First-principles data

1. ZrSb in Fm-3m, cubic: r2SCAN volume of the conventional unit cell 199.8 Å³, number of atoms in the cell 8
2. Hg2Mg7ZnSe2Te8 in Cm, monoclinic: PBEsol volume of the conventional unit cell 1264 Å³, number of formula units Z 2, volume per atom 31.61 Å³
3. In4Al2P3As3 in P3m1, trigonal: PET-MAD-S 1.6 (machine-learned potential) volume of the conventional unit cell (Z = 1) 302.4 Å³
4. LiCuPO4 in I-4, tetragonal: vdW-DF3-opt2 volume of the conventional unit cell (14 atoms) 161.6 Å³
5. Cs4RuO4 in I4/m, tetragonal: PET-OMat-S (machine-learned potential) (remark: not the ground state) volume of the conventional unit cell (18 atoms) 463.4 Å³
6. NbTa5IrPt in Pmm2, orthorhombic: PBE volume of the conventional unit cell (Z = 1) 138.7 Å³
7. barium chromate (BaCrO4) in I4_1/a, tetragonal: OFR2 volume of the conventional unit cell (24 atoms) 368.2 Å³
8. MgWMo2Se6 in P-1, triclinic: r2SCAN+rVV10 volume of the conventional unit cell 407.6 Å³, number of atoms in the cell 20
9. cadmium metavanadate (CdV2O6) in Amm2, orthorhombic: PBEsol volume of the conventional unit cell (18 atoms) 306.4 Å³
10. HfZrC2 in P4/nmm: MACE-MPA-0 (machine-learned potential) volume of the conventional unit cell 103.2 Å³, number of formula units Z 2
11. BaThF6 in Cm: r2SCAN volume of the conventional unit cell (Z = 6) 716.6 Å³
12. Ag3PSe3 in R3c, rhombohedral: PET-OMat-S+D3(BJ) (machine-learned potential) (remark: doubtful: it relaxed to a cell whose proportions differ from the given one's by over 8%) volume of the conventional unit cell (hexagonal axes) 917.6 Å³, number of formula units Z 6
13. 2H-CuAlO2 in P63/mmc: PBEsol volume of the conventional unit cell 79.41 Å³, number of atoms in the cell 8
14. SrMnS2 in Cmcm, orthorhombic: r2SCAN volume of the conventional unit cell (Z = 4) 372.6 Å³, volume per atom 23.29 Å³
15. Ca5La2Mn8O24 in Pm, monoclinic: r2SCAN+U volume of the conventional unit cell (39 atoms) 418.5 Å³
16. Ba4Cr6WO16 in Fmm2, orthorhombic: PBE+U volume of the conventional unit cell 2111 Å³, number of atoms in the cell 108